{"compound": "Si: silicon with 1 B added and 2 Si removed, structure cc52f0", "method": "PBEsol", "energy change from the start [eV]": -2.80}
{"compound": "RbBiMgPdO6", "space_group": "#182", "method": "HSE06 hybrid DFT", "theoretical VBM–CBM gap [eV]": 3.61}
{"compound": "Lu5Pb3", "space_group": "#193", "method": "r2SCAN+rVV10", "enthalpy of formation [eV atom⁻¹]": -0.60}
{"compound": "ordered Ca0.5Sr0.5TiO3", "space_group": "#25", "system": "at the lattice parameters of CaSrHf2O6", "method": "r2SCAN+rVV10", "remark": "doubtful", "electron effective mass [mₑ]": 0.90}
{"compound": "Tl2HfF6", "space_group": "Fm-3m", "method": "r2SCAN+rVV10", "theoretical smallest direct gap [eV]": 5.12}
{"compound": "SrGaSiH", "space_group": "P3m1", "system": "+1% biaxial strain in the (0001) plane", "method": "DFT (PBE)", "electron effective mass [mₑ]": 0.26}
{"compound": "WNi4P16", "space_group": "#15", "method": "r2SCAN meta-GGA", "enthalpy of formation [eV atom⁻¹]": -0.31}
{"compound": "PdSe5", "space_group": "#2", "method": "r2SCAN+rVV10", "layer exfoliation energy [meV/Å²]": 21.7}
{"compound": "ReF4", "space_group": "I4/mmm", "method": "r2SCAN+rVV10", "theoretical VBM–CBM gap [eV]": 1.53}
{"compound": "Rh7Ga8", "space_group": "#166", "method": "r2SCAN meta-GGA", "net magnetization [Bohr magnetons per atom]": 0.00}
{"compound": "Sr3BN2I3", "space_group": "#11", "system": "temperature: 300", "method": "Boltzmann equation in PET-MAD, on a structure that the potential relaxed and DFT didn't", "average κL at 300 K (MLIP, BTE) [W/m-K]": 1.24, "κph at 300 K along the most thermally conductive direction, from the BTE using a machine learning potential (MLP) [W/m-K]": 2.53, "lattice contribution to the thermal conductivity at 300 K, minimized over direction (Boltzmann equation, ML interatomic potential) [W/m-K]": 0.55, "ratio of maximum to minimum directional lattice thermal conductivity at 300 K from the Boltzmann transport equation with a machine learning interatomic potential": 4.59, "Tr(κL)/3 of the isotope-pure crystal at 300 K from the phonon Boltzmann equation with an ML interatomic potential [W/m-K]": 1.24, "average phonon linewidth-to-frequency ratio at 300 K from the Boltzmann transport equation with a machine-learned interatomic potential [%]": 2.1}
{"compound": "tetragonal BaO2", "system": "at p = 5 GPa", "method": "HSE06@PBE", "theoretical VBM–CBM gap [eV]": 3.87}